Calculated properties

Hf6O (space group R-3) / the bands' velocities (r2SCAN, with PBEsol's spin-orbit correction) / r2SCAN plasma energy including any spin-orbit correction: 2.02 eV